First-principles data

We ran hybrid DFT (HSE06) on bismuth oxysulfide (Cmce) and found that its calculated minimum direct energy gap is 1.96 eV.